Calculated properties

We ran r2SCAN+rVV10 on Cs2Tb6N2Te7 [C2/m] and found that its volume is 32.6 Å3/atom.

We ran r2SCAN meta-GGA on YbPdCu4 intermetallic [F-43m, #216] and found that its L* is 81, its a* coordinate in CIELAB color space is -2, its CIELAB b* is 6 and its C*_ab is 6.

When Mg4CdZnO6 [P-3m1] is calculated with r2SCAN meta-GGA, the reflectance (589 nm) is 9.956 %, the RI at 589 nm is 1.922, the imaginary part of the refractive index at 589 nm is 0.000, the RI at 193 nm is 1.982 and the imaginary part of the refractive index at 193 nm is 0.448.

When the rubidium silver platinum bromide RbAgPtBr6 [P312, #149] is calculated with r2SCAN+rVV10, the electron mass m* in the basal (ab) plane is 5.3 m_0 and the effective electron mass in the c direction is 3.4 m_0.